Computed values

Task: estimate the PBEsol result for C2MoTi [No. 156].
Answer: unit cell volume (8 atoms) 92.25 Å³ and volume per atom 11.53 Å³

Q: What does AM05 give for CaSe2Y [No. 166]?
A: The volume of the unit cell (hexagonal axes, Z = 3) is 289.0 Å³ and the volume per atom is 24.08 Å³.

Q: What does r2SCAN give for GeRh3Sm2 [No. 166]?
A: The conventional cell volume (hexagonal axes) is 325.4 Å³ and the number of formula units Z is 3.

Q: What does PET-OMAD-S+D3(BJ) (machine-learned potential) give for γ-zinc chloride?
A: The volume of the unit cell is 135.5 Å³, the number of formula units Z is 2 and the volume per atom is 22.58 Å³.